Simulation summary

r²SCAN run on tetragonal AuCa₂Si₃Zn₄ (P-4m2, tetragonal) finished: avg. Bader vol. (Ca) = 13.8 Å3, avg. Bader vol. (Au) = 24.3 Å3, avg. Bader vol. (Zn) = 15.7 Å3, avg. Bader vol. (Si) = 22.0 Å3
r2SCAN+rVV10 run on triclinic C₉H₁₈N₄O₆ (P1, triclinic) finished: avg. Bader vol. (C) = 6.5 Å3, avg. Bader vol. (H) = 4.4 Å3, avg. Bader vol. (O) = 16.8 Å3, avg. Bader vol. (N) = 14.2 Å3
r²SCAN run on monoclinic IrO₅P (C2/c, monoclinic) finished: avg. Bader vol. (Ir) = 11.2 Å3, avg. Bader vol. (P) = 2.8 Å3, avg. Bader vol. (O) = 13.9 Å3
r²SCAN run on cubic CaIn (Pm-3m, cubic) finished: avg. Bader vol. (Ca) = 15.6 Å3, avg. Bader vol. (In) = 41.0 Å3
r2SCAN+rVV10 run on trigonal GaS₃Si (P-31m, trigonal) finished: avg. Bader vol. (Ga) = 10.9 Å3, avg. Bader vol. (Si) = 6.8 Å3, avg. Bader vol. (S) = 26.9 Å3
r2SCAN+U run on monoclinic Fe₃Li₄Ni₃O₁₆Sn₂ (Cm, monoclinic) finished: avg. Bader vol. (Li) = 2.9 Å3, avg. Bader vol. (Ni) = 7.4 Å3, avg. Bader vol. (Fe) = 7.3 Å3, avg. Bader vol. (Sn) = 10.2 Å3, avg. Bader vol. (O) = 12.9 Å3
r²SCAN run on orthorhombic BCW₃ (Cmcm, orthorhombic) finished: avg. Bader vol. (W) = 13.2 Å3, avg. Bader vol. (B) = 9.3 Å3, avg. Bader vol. (C) = 9.3 Å3
r²SCAN run on tetragonal HfRhTi (P4/nmm, tetragonal) finished: avg. Bader vol. (Hf) = 16.1 Å3, avg. Bader vol. (Ti) = 12.3 Å3, avg. Bader vol. (Rh) = 21.6 Å3
r²SCAN run on triclinic PdPt₄Zn (P-1, triclinic) finished: avg. Bader vol. (Pd) = 14.0 Å3, avg. Bader vol. (Pt) = 16.4 Å3, avg. Bader vol. (Zn) = 10.1 Å3
r²SCAN run on tetragonal NaO₄Rb₂Re (I-4, tetragonal) finished: avg. Bader vol. (Rb) = 25.1 Å3, avg. Bader vol. (Na) = 9.4 Å3, avg. Bader vol. (Re) = 17.7 Å3, avg. Bader vol. (O) = 17.8 Å3
r2SCAN+rVV10 run on orthorhombic CoCs₂RhS₄ (Fddd, orthorhombic) finished: avg. Bader vol. (Cs) = 36.5 Å3, avg. Bader vol. (Co) = 11.7 Å3, avg. Bader vol. (Rh) = 17.6 Å3, avg. Bader vol. (S) = 30.4 Å3
r²SCAN run on MoPt3 (I4/mmm) finished: avg. Bader vol. (Mo) = 12.3 Å3, avg. Bader vol. (Pt) = 16.1 Å3
r²SCAN run on rhombohedral Au₄Th₃ (R-3, rhombohedral) finished: avg. Bader vol. (Th) = 22.4 Å3, avg. Bader vol. (Au) = 26.4 Å3
r²SCAN run on monoclinic Ac₂F₈Hg (C2/m, monoclinic) finished: avg. Bader vol. (Hg) = 17.5 Å3, avg. Bader vol. (Ac) = 19.8 Å3, avg. Bader vol. (F) = 12.9 Å3
r²SCAN run on orthorhombic PdSiZr (Pnma, orthorhombic) finished: avg. Bader vol. (Zr) = 13.9 Å3, avg. Bader vol. (Pd) = 18.5 Å3, avg. Bader vol. (Si) = 16.8 Å3
r²SCAN run on Mg2Si2AsP3 (C2) finished: avg. Bader vol. (Mg) = 6.9 Å3, avg. Bader vol. (Si) = 9.8 Å3, avg. Bader vol. (As) = 35.4 Å3, avg. Bader vol. (P) = 34.3 Å3
r²SCAN run on rhombohedral Rh₃Sn₂Ti₂ (R3m, rhombohedral) finished: avg. Bader vol. (Ti) = 10.5 Å3, avg. Bader vol. (Rh) = 19.8 Å3, avg. Bader vol. (Sn) = 19.5 Å3
r2SCAN+rVV10 run on monoclinic Br₈PaSrTl₂ (P2/m, monoclinic) finished: avg. Bader vol. (Tl) = 33.5 Å3, avg. Bader vol. (Sr) = 20.4 Å3, avg. Bader vol. (Pa) = 20.9 Å3, avg. Bader vol. (Br) = 41.3 Å3
r²SCAN run on hexagonal Rh₂Sn₃ (P6₃/mmc, hexagonal) finished: avg. Bader vol. (Rh) = 20.3 Å3, avg. Bader vol. (Sn) = 20.5 Å3
r²SCAN run on rhombohedral In₁₂MgSn₆ (R-3, rhombohedral) finished: avg. Bader vol. (Mg) = 7.5 Å3, avg. Bader vol. (In) = 27.1 Å3, avg. Bader vol. (Sn) = 31.1 Å3
r2SCAN+U run on trigonal barium ferroniobate (P-3m1, trigonal) finished: avg. Bader vol. (Ba) = 21.9 Å3, avg. Bader vol. (Fe) = 7.6 Å3, avg. Bader vol. (Nb) = 8.8 Å3, avg. Bader vol. (O) = 13.0 Å3
r2SCAN+rVV10 run on triclinic C₃₈H₃₀S₂ (P-1, triclinic) finished: avg. Bader vol. (C) = 10.3 Å3, avg. Bader vol. (H) = 7.1 Å3, avg. Bader vol. (S) = 27.2 Å3
r²SCAN run on orthorhombic HfMg₅Pd₆ (Immm, orthorhombic) finished: avg. Bader vol. (Mg) = 5.6 Å3, avg. Bader vol. (Hf) = 13.4 Å3, avg. Bader vol. (Pd) = 25.6 Å3
r2SCAN+rVV10 run on Ba2BeNpS5 (Cmc21) finished: avg. Bader vol. (Ba) = 25.8 Å3, avg. Bader vol. (Be) = 2.4 Å3, avg. Bader vol. (Np) = 19.1 Å3, avg. Bader vol. (S) = 31.0 Å3